Computed values

- SrPd₃P₂ [C2/m, monoclinic]: r2SCAN plasma frequency ω_p 3.19 eV, r.m.s. Fermi speed 3.98 ×10⁵ m/s, ρλ 20.5 ×10⁻¹⁶ Ω m², smallest principal plasma frequency 2.75 eV, max. plasma freq. 3.86 eV, electrical resistivity times electron mean free path (ρ·λ) for transport along the best axis 15.2 ×10⁻¹⁶ Ω m²
- PaOTe [P4/nmm, tetragonal]: r2SCAN+rVV10 plasma frequency ω_p 1.04 eV, r.m.s. Fermi speed 1.62 ×10⁵ m/s, ρλ 78.9 ×10⁻¹⁶ Ω m², smallest principal plasma frequency 0.85 eV, max. plasma freq. 1.12 eV, electrical resistivity times electron mean free path (ρ·λ) for transport along the best axis 68.8 ×10⁻¹⁶ Ω m²
- CsYInTe₃ [P2₁/m, monoclinic]: r2SCAN+rVV10 plasma frequency ω_p 1.25 eV, r.m.s. Fermi speed 2.49 ×10⁵ m/s, ρλ 84.0 ×10⁻¹⁶ Ω m², smallest principal plasma frequency 0.44 eV, max. plasma freq. 1.52 eV, electrical resistivity times electron mean free path (ρ·λ) for transport along the best axis 54.6 ×10⁻¹⁶ Ω m²
- Au₆ZnAl₂ [Fmmm, orthorhombic]: r2SCAN plasma frequency ω_p 8.03 eV, r.m.s. Fermi speed 12.8 ×10⁵ m/s, ρλ 9.98 ×10⁻¹⁶ Ω m², smallest principal plasma frequency 8.01 eV, max. plasma freq. 8.08 eV, electrical resistivity times electron mean free path (ρ·λ) for transport along the best axis 9.81 ×10⁻¹⁶ Ω m²